We ran r2SCAN meta-GGA on a-Zr–Ta–N (50 at.% Zr, 10 at.% Ta and 40 at.% N) (remark: a learned potential made the glass; some cells are partly ordered; not converged) and found that its thermopower at 300 K is 0.8 μV/K.
We ran r2SCAN meta-GGA on a-Ni₀.₅₁Si₀.₂₁N₀.₂₈ (remark: a learned potential made the glass; the alloy has partly unmixed; not converged) and found that its thermopower at 300 K is 2.0 μV/K.
When amorphous Ni62N23Mo15 is calculated with r2SCAN meta-GGA (remark: a learned potential made the glass; not converged), the thermopower at 300 K is 4.2 μV/K.
When a-Mo–N (70 at.% Mo and 30 at.% N) is calculated with r2SCAN meta-GGA (remark: a learned potential made the glass; some cells are partly ordered; not converged), the thermopower at 300 K is 1.3 μV/K.